PBEsol predicts that tetragonal InGa2AlP4 (space group I-4) has a lowest zone-centre optic mode frequency (negative when imaginary) of 90.54 cm-1, an average linear thermal expansion coefficient at 300 K of 4.055 ppm/°C, a thermodynamic Grüneisen parameter γth at 300 K of 0.579, a constant-pressure heat capacity at 300 K of 174.40 J/(mol K) and a third-law entropy at 298.15 K of 211.36 J/(mol K). r²SCAN gives monoclinic GeSi2 (space group C2/m) a lowest zone-centre optic mode frequency (negative when imaginary) of 110.9 cm-1, an average linear thermal expansion coefficient at 300 K of 3.491 ppm/°C, a thermodynamic Grüneisen parameter γth at 300 K of 0.564, a constant-pressure heat capacity at 300 K of 62.55 J/(mol K) and a third-law entropy at 298.15 K of 68.70 J/(mol K). r²SCAN gives cubic VWNbRu (space group F-43m) a lowest zone-centre optic mode frequency (negative when imaginary) of 165.0 cm-1, an average linear thermal expansion coefficient at 300 K of 6.157 ppm/°C, a thermodynamic Grüneisen parameter γth at 300 K of 1.814, a constant-pressure heat capacity at 300 K of 95.36 J/(mol K) and a third-law entropy at 298.15 K of 119.56 J/(mol K). PBEsol predicts that cubic NbW (space group Fd-3m) has a lowest zone-centre optic mode frequency (negative when imaginary) of 172.1 cm-1, an average linear thermal expansion coefficient at 300 K of 5.373 ppm/°C, a thermodynamic Grüneisen parameter γth at 300 K of 1.691, a constant-pressure heat capacity at 300 K of 48.14 J/(mol K) and a third-law entropy at 298.15 K of 63.08 J/(mol K). PET-OMAD-S (machine-learned potential) gives rhombohedral HgInPSe (space group R3m) a lowest zone-centre optic mode frequency (negative when imaginary) of 31.29 cm-1, an average linear thermal expansion coefficient at 300 K of 4.499 ppm/°C, a thermodynamic Grüneisen parameter γth at 300 K of 0.522, a constant-pressure heat capacity at 300 K of 94.00 J/(mol K) and a third-law entropy at 298.15 K of 162.88 J/(mol K). PBEsol gives NiGaP (space group F-43m) a lowest zone-centre optic mode frequency (negative when imaginary) of 218.5 cm-1, an average linear thermal expansion coefficient at 300 K of 12.66 ppm/°C, a thermodynamic Grüneisen parameter γth at 300 K of 1.897, a constant-pressure heat capacity at 300 K of 70.92 J/(mol K) and a third-law entropy at 298.15 K of 90.18 J/(mol K). PBEsol gives Mo2RhNi (space group Pmmm) a lowest zone-centre optic mode frequency (negative when imaginary) of 131.1 cm-1, an average linear thermal expansion coefficient at 300 K of 7.527 ppm/°C, a thermodynamic Grüneisen parameter γth at 300 K of 2.146, a constant-pressure heat capacity at 300 K of 97.16 J/(mol K) and a third-law entropy at 298.15 K of 123.52 J/(mol K). PBEsol gives cubic PdGa (space group P2_13) a lowest zone-centre optic mode frequency (negative when imaginary) of 98.37 cm-1, an average linear thermal expansion coefficient at 300 K of 12.98 ppm/°C, a thermodynamic Grüneisen parameter γth at 300 K of 2.227, a constant-pressure heat capacity at 300 K of 49.26 J/(mol K) and a third-law entropy at 298.15 K of 71.48 J/(mol K).